DFT results

Task: estimate the r2SCAN+rVV10 result for TiPdSrBaO$_6$ [No. 216].
Answer: unit cell volume 492.0 Å³ and number of formula units Z 4

Q: What does r2SCAN give for Ta$_5$C$_4$Sb$_2$ [No. 166]?
A: The unit-cell volume (hexagonal axes, Z = 3) is 497.0 Å³.

Q: What does SevenNet-0 (machine-learned potential) give for SrCaSn2O6 [Pmn21]?
A: The conventional cell volume is 266.8 Å³, the number of formula units Z is 2 and the volume per atom is 13.34 Å³.

Task: estimate the r2SCAN+rVV10 result for ScMgLiTe$_3$ [No. 162].
Answer: unit cell volume (12 atoms) 307.1 Å³ and volume per atom 25.59 Å³

Task: estimate the PBEsol result for ZnCd$_2$O$_3$ [No. 9].
Answer: volume of the unit cell 347.4 Å³ and number of formula units Z 4

Task: estimate the PBEsol result for HfSi$_4$C$_5$ [No. 156].
Answer: volume of the unit cell 113.5 Å³ and number of atoms in the cell 10

Task: estimate the r2SCAN+U result for Ti$_2$Ni$_3$LiO$_9$ [No. 1].
Answer: unit-cell volume (Z = 2) 286.5 Å³

Task: estimate the r2SCAN result for Sn$_4$AgAu [No. 166].
Answer: conventional cell volume (hexagonal axes, 18 atoms) 456.4 Å³

Q: What does PBEsol give for AuAsTe [No. 8]?
A: The volume of the unit cell (6 atoms) is 138.2 Å³ and the volume per atom is 23.04 Å³.

Q: What does HSE06 give for osmium diselenide [No. 205]?
A: The cell volume (12 atoms) is 209.5 Å³.

Q: What does HISS give for Al2B [P-3m1]?
A: The volume of the unit cell is 75.31 Å³ and the number of formula units Z is 2.

Task: estimate the PBEsol result for Co$_2$NbTiSi$_2$ [No. 11].
Answer: unit cell volume 154.6 Å³, number of atoms in the cell 12 and volume per atom 12.88 Å³